Calculated properties

- YCo9Si4 (I4/mcm): r2SCAN + SOC Y orbital moment for magnetization along the c axis -0.001 Bohr magnetons
- Na3VO4 (Pmn2_1): r2SCAN meta-GGA bulk elastic modulus 50 GPa
- KRhO2 (R-3m): r2SCAN meta-GGA Vzz(K) -5.20 ×10²¹ V/m², K quadrupolar asymmetry parameter ηQ 0.00, abs(CQ) for K 7.59 MHz, frequency of the uppermost K NQR line 3.79 MHz, Vzz(Rh) -1.74 ×10²¹ V/m², Rh quadrupolar asymmetry parameter ηQ 0.00
- CaIrZnGa (Cmc2_1): r2SCAN meta-GGA N(EF) with SOC 0.50 per eV per atom